Simulation summary

| formula | symmetry | method | result |
|---|---|---|---|
| infinite-layer SrFeO2 | P4/mmm | r2SCAN+U | unit cell volume (4 atoms) 55.48 Å³; volume per atom 13.87 Å³ |
| Ru2CuNi | Pmmm | PET-OMat-S (machine-learned potential) | unit cell volume 50.61 Å³; number of formula units Z 1 |